* Ca3Zn8In3 intermetallic in Immm, No. 71: r2SCAN σ_abs/V for a small spherical nanoparticle in water at λ = 400–700 nm 15 μm²/μm³, σ_abs/V for a small spherical nanoparticle in water at λ = 700–1350 nm 3.4 μm²/μm³
* HoPdSn intermetallic in Pnma, No. 62: r2SCAN σ_abs/V for a small spherical nanoparticle in water at λ = 400–700 nm 18 μm²/μm³, σ_abs/V for a small spherical nanoparticle in water at λ = 700–1350 nm 7.4 μm²/μm³
* scandium rhodium gold boride Sc2Rh5AuB2 in P4/mbm, No. 127: r2SCAN σ_abs/V for a small spherical nanoparticle in water at λ = 400–700 nm 14 μm²/μm³, σ_abs/V for a small spherical nanoparticle in water at λ = 700–1350 nm 3.9 μm²/μm³
* Ta2VB4 in Immm: r2SCAN σ_abs/V for a small spherical nanoparticle in water at λ = 400–700 nm 13 μm²/μm³, σ_abs/V for a small spherical nanoparticle in water at λ = 700–1350 nm 5.7 μm²/μm³
* Ba2ZnSn in Fm-3m: r2SCAN σ_abs/V for a small spherical nanoparticle in water at λ = 400–700 nm 26 μm²/μm³, σ_abs/V for a small spherical nanoparticle in water at λ = 700–1350 nm 6.2 μm²/μm³
* Ni2IrGa in P4/mmm: r2SCAN σ_abs/V for a small spherical nanoparticle in water at λ = 400–700 nm 15 μm²/μm³, σ_abs/V for a small spherical nanoparticle in water at λ = 700–1350 nm 4.5 μm²/μm³
* Li5Pd6Sn intermetallic in Cmmm, No. 65: r2SCAN σ_abs/V for a small spherical nanoparticle in water at λ = 400–700 nm 23 μm²/μm³, σ_abs/V for a small spherical nanoparticle in water at λ = 700–1350 nm 4.5 μm²/μm³
* Zr3Ni2Cu4 intermetallic in P-62m, No. 189: r2SCAN σ_abs/V for a small spherical nanoparticle in water at λ = 400–700 nm 14 μm²/μm³, σ_abs/V for a small spherical nanoparticle in water at λ = 700–1350 nm 5.8 μm²/μm³
* SbTeSe4 in P2/m, No. 10: r2SCAN+rVV10 σ_abs/V for a small spherical nanoparticle in water at λ = 400–700 nm 6.3 μm²/μm³, σ_abs/V for a small spherical nanoparticle in water at λ = 700–1350 nm 2.4 μm²/μm³
* Zr4Au3In intermetallic in P4/mmm, No. 123: r2SCAN σ_abs/V for a small spherical nanoparticle in water at λ = 400–700 nm 20 μm²/μm³, σ_abs/V for a small spherical nanoparticle in water at λ = 700–1350 nm 7.2 μm²/μm³
* Ba2IrSnN in P4/mmm: r2SCAN+rVV10 σ_abs/V for a small spherical nanoparticle in water at λ = 400–700 nm 26 μm²/μm³, σ_abs/V for a small spherical nanoparticle in water at λ = 700–1350 nm 10 μm²/μm³
* Ta2S8I in I422, No. 97: r2SCAN+rVV10 σ_abs/V for a small spherical nanoparticle in water at λ = 400–700 nm 7.2 μm²/μm³, σ_abs/V for a small spherical nanoparticle in water at λ = 700–1350 nm 7.4 μm²/μm³
* ScIn intermetallic in P4/mmm, No. 123: r2SCAN σ_abs/V for a small spherical nanoparticle in water at λ = 400–700 nm 15 μm²/μm³, σ_abs/V for a small spherical nanoparticle in water at λ = 700–1350 nm 7.4 μm²/μm³
* La6P5Se in C2/m, No. 12: r2SCAN+rVV10 σ_abs/V for a small spherical nanoparticle in water at λ = 400–700 nm 9.8 μm²/μm³, σ_abs/V for a small spherical nanoparticle in water at λ = 700–1350 nm 2.5 μm²/μm³
* palladium copper antimonide Pd6CuSb in C2/m, No. 12: r2SCAN σ_abs/V for a small spherical nanoparticle in water at λ = 400–700 nm 18 μm²/μm³, σ_abs/V for a small spherical nanoparticle in water at λ = 700–1350 nm 4.2 μm²/μm³
* vanadium monosulfide (VS) in P-6m2, No. 187: r2SCAN σ_abs/V for a small spherical nanoparticle in water at λ = 400–700 nm 12 μm²/μm³, σ_abs/V for a small spherical nanoparticle in water at λ = 700–1350 nm 5.5 μm²/μm³